Compound; Symmetry; Method; Remark; Result
TiRe (110)/Pd3S (001); -; r²SCAN+rVV10; -; "work of separation (WoS) 4.15 J m⁻²; smallest cross-interface atomic separation 2.27 angstrom; interfacial contact potential -0.60 eV"
MoAu2Cu; P4mm, No. 99; DFT-PBEsol; without LO-TO splitting; highest Γ-point phonon frequency 232 cm⁻¹
Sc2SbSe; Pmma, No. 51; DFT-r2SCAN; -; "elastic constant C11 146 GPa; elastic constant C12 55.7 GPa; elastic constant C13 53.0 GPa; elastic constant C22 117 GPa; elastic constant C23 44.1 GPa; elastic constant C33 119 GPa"
Cs3Au2Br11; P21/c, No. 14; r²SCAN+rVV10; -; "convex hull distance ΔE_hull 0.0 meV per atom; cohesive energy 2.59 eV/atom; calculated density 5.01 g/cc; heat of formation with spin-orbit effects included -0.950 eV/atom"